Calculated properties

Calculations on GeSi$_3$ (C2/m) with r²SCAN0 yield a conventional cell volume of 327.9 Å³ and a number of atoms in the cell of 16.

Calculations on Cd$_2$SSe (R3m) with SevenNet-l3i5 (machine-learned potential) yield a unit cell volume (hexagonal axes) of 336.4 Å³ and a number of formula units Z of 3.

With DFT (LDA), we obtain for zinc blende CuBr a cell volume of 166.9 Å³, a number of atoms in the cell of 8 and a volume per atom of 20.86 Å³.

Calculations on Ta$_6$PdPt (Pm$\bar{3}$) with DFT (LDA) yield a conventional cell volume (Z = 1) of 132.2 Å³.

With r²SCAN+rVV10, we obtain for InSnBSe5 (P3) a cell volume V (48 atoms) of 1142 Å³.

With hybrid DFT (HSE06), we obtain for MgCd2InPd6Si2 (R3m) a cell volume V (hexagonal axes) of 591.7 Å³ and a number of formula units Z of 3.

Calculations on V$_2$Ir$_3$Ag (P4/mmm) with PET-OMAD-S (machine-learned potential) yield a unit-cell volume of 84.25 Å³ and a number of formula units Z of 1.

With PET-OMat-S (machine-learned potential), we obtain for Ag$_2$GeS$_3$ (Cc) a volume of the conventional unit cell (Z = 4) of 548.4 Å³.